DFT-r2SCAN run on Ba2Ge5Si3O18 (P-6) finished: NLO coefficient d_powder = 0.15 pm/V, maximum second-order NLO coefficient d for co-polarized fundamental and SH waves = 0.22 pm/V, nonlinear optical Miller delta δM = 0.021 pm/V
r2SCAN+rVV10 run on melt-quenched amorphous Te-Ge-Sb (32 at.% Ge and 15 at.% Sb, balance Te) (remark: a learned potential made the glass) finished: isochoric specific heat capacity from harmonic phonons at 100 K = 0.185 J/g·K, isochoric specific heat capacity from harmonic phonons at 150 K = 0.206 J/g·K, isochoric specific heat capacity from harmonic phonons at 200 K = 0.215 J/g·K, isochoric specific heat capacity from harmonic phonons at 250 K = 0.220 J/g·K, isochoric specific heat capacity from harmonic phonons at 300 K = 0.222 J/g·K, isochoric specific heat capacity from harmonic phonons at 400 K = 0.225 J/g·K
r2SCAN+rVV10 run on melt-quenched amorphous Ge-Te-Si-As (31 at.% Te, 17 at.% Si and 16 at.% As, balance Ge) (remark: a learned potential made the glass) finished: isochoric specific heat capacity from harmonic phonons at 100 K = 0.199 J/g·K, isochoric specific heat capacity from harmonic phonons at 150 K = 0.240 J/g·K, isochoric specific heat capacity from harmonic phonons at 200 K = 0.262 J/g·K, isochoric specific heat capacity from harmonic phonons at 250 K = 0.275 J/g·K, isochoric specific heat capacity from harmonic phonons at 300 K = 0.282 J/g·K, isochoric specific heat capacity from harmonic phonons at 400 K = 0.291 J/g·K
DFT-r2SCAN run on monoclinic In5GaS7 (P21/m, monoclinic) finished: number of 3p electrons per sulfur atom in filled states = 4.6, occupied S 3p band center relative to the valence band maximum = -2.96 eV